Simulation summary

When BaCd2As2 (barium cadmium arsenide) (space group No. 139) (start: HSE06) is calculated with G₀W₀@HSE06 with spin-orbit coupling, the class margin from G₀W₀ quasiparticle energies is 0.70 eV and the signed inversion gap at the G0W0 level (negative when bands are inverted) is 0.70 eV.